Simulation summary

compound, space group, case, functional, remark, result
tetragonal barium cadmium oxide BaCdO₂, P4/nmm, using the BaZnO₂ cell parameters, DFT (r2SCAN), -, median photon energy of the optical transitions 8.461 eV
orthorhombic intermetallic HfCoZn, Cmcm, under uniaxial strain of +1.5% in the [100] direction, SevenNet-l3i5 (machine-learned potential), without LO-TO splitting, highest Γ-point phonon frequency 246 cm^-1
Sr4Bi2O, I4mm, electrons, r2SCAN with spin–orbit coupling, "The undoped crystal's own electrons and holes change the coefficient by 10 μV/K or more up to 10¹⁸ per cm³ at 900 K, and the second set's often at heavier doping and lower temperature too. Those values hang on the gap, and on giving electrons and holes the same relaxation time. r2SCAN usually makes a gap too narrow. HSE06 gives these bands a gap of 0.88 eV", Seebeck coefficient at 600 K and a carrier concentration of 1e+18 cm⁻³ -436 μV/K; Seebeck coefficient at 600 K and a carrier concentration of 1e+19 cm⁻³ -246 μV/K; Seebeck coefficient at 600 K and a carrier concentration of 1e+20 cm⁻³ -106 μV/K
orthorhombic lithium calcium uranium sulfide LiCaUS₄, Imma, -, r2SCAN+rVV10, -, dNN(Li–S) 2.47 angstrom; dNN(U–S) 2.55 angstrom; dNN(Ca–S) 2.79 angstrom
LiTl2UCl6, P21/c, -, r2SCAN+U, -, volume magnetization μ0M 0.12 T
cubic intermetallic Y₁₂Cu₆Sn, Im3̄, -, DFT (r2SCAN), "metallic, and in good metals electrons carry most of the heat", B/G 2.06; compressional wave velocity 4.18 km/s; transverse acoustic velocity 2.27 km/s; vm 2.53 km/s; TD 257 K; minimum lattice thermal conductivity κ_min 0.56 W/(m·K)
rhombohedral copper iron tin sulfide Cu₂FeSn₃S₈, R3̄m, -, hybrid DFT (HSE06), -, computed smallest direct gap 1.17 eV
orthorhombic intermetallic Sr₂AgGa₅, Cmcm, -, DFT (r2SCAN), -, volume-normalised absorption cross-section of a small spherical particle in water over 400–700 nm 14 μm²/μm³; volume-normalised absorption cross-section of a small spherical particle in water over 700–1350 nm 4.8 μm²/μm³
triclinic silver cobalt aluminum fluoride Ag₂CoAlF₇, P1̄, -, r2SCAN+U, -, percentage change in lattice constant a for a volume change of 1% 0.31; percentage b-axis strain at 1% volumetric strain 0.39; percent expansion of the c axis for 1% volume expansion 0.25
cubic intermetallic Ti₆InSn, Pm3̄, -, N12, -, lowest q = 0 optical phonon frequency ν_opt (minus sign if imaginary) 87.79 cm^-1
monoclinic potassium rhenium bromide K₂ReBr₆, C2/m, -, hybrid DFT (HSE06), -, computed smallest direct gap 2.77 eV
tetragonal yttrium iridium silicide YIrSi₃, I4mm, -, DFT (r2SCAN), -, superconducting gap Δ 0.063 meV; London magnetic penetration depth 56 nm; coherence length ξ 1600 nm; phonon-enhanced Sommerfeld coefficient 4.0 mJ/(K² mol of formula units); total DOS at the Fermi level (both spins) 0.24 per eV per atom; plasma frequency 4.2 eV